r2SCAN+rVV10 shifted to the HSE06 gap gives Tl<sub>3</sub>UGe<sub>2</sub>Se<sub>6</sub> in C2/m a computed onset above band gap of 0.13 eV, an onset of direct absorption at 10 per μm of 1.88 eV, a direct absorption at 589 nm of 11 per μm and an efficiency of an ideal solar cell 0.5 μm thick by direct absorption of 27.1 %. r2SCAN shifted to the HSE06 gap gives Cs2BaCu2F7 in I4/mmm a computed onset above band gap of 0.11 eV, an onset of direct absorption at 10 per μm of 0.69 eV, a direct absorption at 589 nm of 0.28 per μm and an efficiency of an ideal solar cell 0.5 μm thick by direct absorption of 13.0 %. r2SCAN+rVV10 shifted to the HSE06 gap gives Rb<sub>2</sub>MgNp<sub>2</sub>Se<sub>6</sub> in C2/m a computed onset above band gap of 0.10 eV, an onset of direct absorption at 10 per μm of 3.09 eV, a direct absorption at 589 nm of 0.00 per μm and an efficiency of an ideal solar cell 0.5 μm thick by direct absorption of 9.8 %. r2SCAN shifted to the HSE06 gap gives Na3PaGe2S6 in C2/m a computed onset above band gap of 0.40 eV, an onset of direct absorption at 10 per μm of 3.07 eV, a direct absorption at 589 nm of 0.00 per μm and an efficiency of an ideal solar cell 0.5 μm thick by direct absorption of 9.1 %. r2SCAN shifted to the HSE06 gap gives BaCaPb in Pnma a computed onset above band gap of 0.07 eV, an onset of direct absorption at 10 per μm of 1.33 eV, a direct absorption at 589 nm of 48 per μm and an efficiency of an ideal solar cell 0.5 μm thick by direct absorption of 18.4 %. r2SCAN+rVV10 shifted to the HSE06 gap gives germanium ditelluride in Fdd2 a computed onset above band gap of 0.08 eV, an onset of direct absorption at 10 per μm of 1.83 eV, a direct absorption at 589 nm of 18 per μm and an efficiency of an ideal solar cell 0.5 μm thick by direct absorption of 31.2 %. r2SCAN shifted to the HSE06 gap gives chalcopyrite InGaP<sub>2</sub> a computed onset above band gap of 0.05 eV, an onset of direct absorption at 10 per μm of 3.05 eV, a direct absorption at 589 nm of 1.8 per μm and an efficiency of an ideal solar cell 0.5 μm thick by direct absorption of 21.2 %. r2SCAN shifted to the HSE06 gap gives Na4CuAuAs2 in C2/m a computed onset above band gap of 0.20 eV, an onset of direct absorption at 10 per μm of 1.42 eV and an efficiency of an ideal solar cell 0.5 μm thick by direct absorption of 28.3 %. r2SCAN shifted to the HSE06 gap gives Na<sub>2</sub>LiRhO<sub>4</sub> in P2/m a computed onset above band gap of 0.24 eV, an onset of direct absorption at 10 per μm of 2.52 eV, a direct absorption at 589 nm of 0.00 per μm and an efficiency of an ideal solar cell 0.5 μm thick by direct absorption of 13.9 %. r2SCAN+rVV10 shifted to the HSE06 gap gives Tb<sub>2</sub>CBrCl in P3m1 (remark: 4f levels left out) a computed onset above band gap of 0.03 eV, an onset of direct absorption at 10 per μm of 1.52 eV, a direct absorption at 589 nm of 18 per μm and an efficiency of an ideal solar cell 0.5 μm thick by direct absorption of 31.4 %. r2SCAN+rVV10 shifted to the HSE06 gap gives SrSmCuSe<sub>3</sub> in Cmcm (remark: 4f levels left out) a computed onset above band gap of 0.64 eV, an onset of direct absorption at 10 per μm of 3.41 eV, a direct absorption at 589 nm of 0.12 per μm and an efficiency of an ideal solar cell 0.5 μm thick by direct absorption of 11.5 %. r2SCAN+rVV10 shifted to the HSE06 gap gives CdSn<sub>2</sub>S<sub>2</sub>Br<sub>2</sub> in C2/m a computed onset above band gap of 0.32 eV, an onset of direct absorption at 10 per μm of 3.34 eV, a direct absorption at 589 nm of 0.00 per μm and an efficiency of an ideal solar cell 0.5 μm thick by direct absorption of 8.2 %. r2SCAN shifted to the HSE06 gap gives LiDyZrS<sub>4</sub> in Imma (remark: 4f levels left out) a computed onset above band gap of 0.24 eV, an onset of direct absorption at 10 per μm of 2.98 eV, a direct absorption at 589 nm of 0.38 per μm and an efficiency of an ideal solar cell 0.5 μm thick by direct absorption of 16.5 %. r2SCAN shifted to the HSE06 gap + spin-orbit coupling predicts that AgBiP2Se6 in R-3 has a computed onset above band gap of 0.04 eV, an onset of direct absorption at 10 per μm of 1.93 eV, a direct absorption at 589 nm of 20 per μm and an efficiency of an ideal solar cell 0.5 μm thick by direct absorption of 28.3 %. r2SCAN shifted to the HSE06 gap gives CaRu(BO3)2 in R-3 a computed onset above band gap of 0.08 eV, a direct absorption at 589 nm of 0.00 per μm and an efficiency of an ideal solar cell 0.5 μm thick by direct absorption of 13.2 %. r2SCAN shifted to the HSE06 gap predicts that K<sub>4</sub>TcO<sub>4</sub> in C2/m has a computed onset above band gap of 0.39 eV, an onset of direct absorption at 10 per μm of 4.67 eV, a direct absorption at 589 nm of 0.0095 per μm and an efficiency of an ideal solar cell 0.5 μm thick by direct absorption of 6.0 %. r2SCAN+rVV10 shifted to the HSE06 gap gives Sr<sub>2</sub>CaIn<sub>2</sub>As<sub>4</sub> in C2/m a computed onset above band gap of 0.28 eV, an onset of direct absorption at 10 per μm of 1.88 eV, a direct absorption at 589 nm of 19 per μm and an efficiency of an ideal solar cell 0.5 μm thick by direct absorption of 18.9 %. r2SCAN shifted to the HSE06 gap + spin-orbit coupling gives CaBi2S2F4 in I4/mmm a computed onset above band gap of 0.03 eV, an onset of direct absorption at 10 per μm of 2.19 eV, a direct absorption at 589 nm of 0.00 per μm and an efficiency of an ideal solar cell 0.5 μm thick by direct absorption of 20.2 %. r2SCAN+rVV10 shifted to the HSE06 gap predicts that Fr<sub>4</sub>CdBi<sub>2</sub> in R-3m has a computed onset above band gap of 0.80 eV, an onset of direct absorption at 10 per μm of 2.01 eV, a direct absorption at 589 nm of 13 per μm and an efficiency of an ideal solar cell 0.5 μm thick by direct absorption of 9.2 %. r2SCAN shifted to the HSE06 gap predicts that Ti<sub>2</sub>Pt<sub>2</sub>AlSb in I-42d has a computed onset above band gap of 0.25 eV, an onset of direct absorption at 10 per μm of 2.01 eV, a direct absorption at 589 nm of 14 per μm and an efficiency of an ideal solar cell 0.5 μm thick by direct absorption of 23.1 %. r2SCAN+rVV10 shifted to the HSE06 gap predicts that Cs6K3AlSb4 in P63/mmc has a computed onset above band gap of 0.36 eV, an onset of direct absorption at 10 per μm of 1.96 eV, a direct absorption at 589 nm of 19 per μm and an efficiency of an ideal solar cell 0.5 μm thick by direct absorption of 21.4 %. r2SCAN+U+rVV10 shifted to the HSE06 gap predicts that Ti3SeCl7 in P3 has a computed onset above band gap of 0.07 eV, an onset of direct absorption at 10 per μm of 2.54 eV, a direct absorption at 589 nm of 0.00 per μm and an efficiency of an ideal solar cell 0.5 μm thick by direct absorption of 11.5 %. r2SCAN+rVV10 shifted to the HSE06 gap predicts that C<sub>14</sub>H<sub>10</sub>ClN<sub>3</sub>Pd in C2/c has a computed onset above band gap of 0.03 eV, an onset of direct absorption at 10 per μm of 2.71 eV, a direct absorption at 589 nm of 0.00 per μm and an efficiency of an ideal solar cell 0.5 μm thick by direct absorption of 8.9 %. r2SCAN+rVV10 shifted to the HSE06 gap gives RbThTe<sub>2</sub>Cl in P2<sub>1</sub>/m a computed onset above band gap of 0.23 eV, an onset of direct absorption at 10 per μm of 2.77 eV, a direct absorption at 589 nm of 0.00 per μm and an efficiency of an ideal solar cell 0.5 μm thick by direct absorption of 10.6 %. r2SCAN+rVV10 shifted to the HSE06 gap predicts that WTe2 in P-6m2 has a computed onset above band gap of 0.00 eV and an efficiency of an ideal solar cell 0.5 μm thick by direct absorption of 32.6 %. r2SCAN shifted to the HSE06 gap gives Ca<sub>2</sub>BiSbO<sub>6</sub> in P2<sub>1</sub>/m a computed onset above band gap of 1.39 eV, an onset of direct absorption at 10 per μm of 3.37 eV, a direct absorption at 589 nm of 0.033 per μm and an efficiency of an ideal solar cell 0.5 μm thick by direct absorption of 2.5 %. r2SCAN+U shifted to the HSE06 gap predicts that FePaTcO<sub>6</sub> in P-31c has a computed onset above band gap of 0.07 eV, an onset of direct absorption at 10 per μm of 2.56 eV, a direct absorption at 589 nm of 0.00 per μm and an efficiency of an ideal solar cell 0.5 μm thick by direct absorption of 13.5 %. r2SCAN shifted to the HSE06 gap predicts that LaCuTa2O7Br in P4/mmm has a computed onset above band gap of 0.06 eV, an onset of direct absorption at 10 per μm of 2.71 eV, a direct absorption at 589 nm of 0.00 per μm and an efficiency of an ideal solar cell 0.5 μm thick by direct absorption of 17.8 %. r2SCAN+rVV10 shifted to the HSE06 gap predicts that Pm<sub>2</sub>TeS<sub>2</sub> in P-3m1 (remark: 4f levels left out) has a computed onset above band gap of 0.51 eV, an onset of direct absorption at 10 per μm of 3.25 eV, a direct absorption at 589 nm of 0.00 per μm and an efficiency of an ideal solar cell 0.5 μm thick by direct absorption of 5.2 %. r2SCAN+rVV10 shifted to the HSE06 gap predicts that Ba<sub>3</sub>GaAs<sub>3</sub> in Pnma has a computed onset above band gap of 0.24 eV, an onset of direct absorption at 10 per μm of 2.14 eV, a direct absorption at 589 nm of 8.8 per μm and an efficiency of an ideal solar cell 0.5 μm thick by direct absorption of 23.7 %. r2SCAN+rVV10 shifted to the HSE06 gap predicts that Li2PbOsCl8 in P-1 has a computed onset above band gap of 0.08 eV, an onset of direct absorption at 10 per μm of 1.59 eV, a direct absorption at 589 nm of 0.99 per μm and an efficiency of an ideal solar cell 0.5 μm thick by direct absorption of 27.1 %. r2SCAN+rVV10 shifted to the HSE06 gap gives K<sub>2</sub>SrHfTe<sub>4</sub> in P2/m a computed onset above band gap of 0.12 eV, an onset of direct absorption at 10 per μm of 2.46 eV, a direct absorption at 589 nm of 1.0 per μm and an efficiency of an ideal solar cell 0.5 μm thick by direct absorption of 24.5 %.